Computed values

According to r2SCAN+D3(BJ), Sr3IrN3 (space group P6_3/m, no. 176) has a volume of the conventional unit cell of 266.9 Å³ and a number of atoms in the cell of 14. According to DFT (r2SCAN), Pr2NiScO6 (space group P2_1/c, no. 14) has a unit cell volume (20 atoms) of 246.0 Å³. According to DFT (PBEsol), Mg4Ta2O9 (space group P6_3/m, no. 176) has a conventional cell volume (30 atoms) of 332.7 Å³. According to DFT (r2SCAN), Sc2ZrCo3Si3 (space group Pnma) has a volume of the unit cell of 528.1 Å³, a number of formula units Z of 4 and a volume per atom of 14.67 Å³. At the r2SCAN+SOC level, Zr6AgIn (space group Pm-3, no. 200) shows a conventional cell volume of 174.4 Å³ and a number of atoms in the cell of 8. At the MACE-MPA-0+D3(BJ) (machine-learned potential) level, tetragonal SrSnO3 (space group I4/mcm) shows a cell volume V of 269.0 Å³ and a number of formula units Z of 4. At the rev-vdW-DF2 level, CaAg2Se2 (space group P-3m1, no. 164) shows a unit cell volume (5 atoms) of 114.5 Å³. According to SevenNet-0 (machine-learned potential), Ba3ScAlO6 (space group Cmcm, no. 63) has a volume of the unit cell of 710.5 Å³ and a number of formula units Z of 4. At the SevenNet-0+D3(BJ) (machine-learned potential) level, LaY2Sc3O9 (space group Cm) shows a unit cell volume of 386.7 Å³, a number of atoms in the cell of 30 and a volume per atom of 12.89 Å³. At the r2SCAN+rVV10 level, C8H9NO3 (space group P2_1, no. 4) shows a volume of the conventional unit cell of 377.6 Å³ and a number of atoms in the cell of 42. At the GFN1-xTB (tight binding) level, Al3BAs4 (space group R3m, no. 160) shows a volume of the unit cell (hexagonal axes, Z = 3) of 469.3 Å³ and a volume per atom of 19.55 Å³. At the PBE+D3(BJ) level, MoTe2 (space group P2_1/m, no. 11) shows a cell volume (12 atoms) of 288.5 Å³. At the hybrid DFT (HSE06) level, Pb3ZnSe3Te (space group R3m) shows a volume of the conventional unit cell (hexagonal axes) of 694.0 Å³, a number of formula units Z of 3 and a volume per atom of 28.92 Å³. At the SevenNet-0 (machine-learned potential) level, Ag2GeSeTe (space group P21/m) shows a cell volume (10 atoms) of 242.8 Å³ and a volume per atom of 24.28 Å³. According to DFT (PBEsol), TiGeSi (space group Cmmm) has a volume of the unit cell (Z = 4) of 178.1 Å³. At the r2SCANh level, LiBO2 (space group R3) shows a cell volume (hexagonal axes, Z = 9) of 396.7 Å³ and a volume per atom of 11.02 Å³.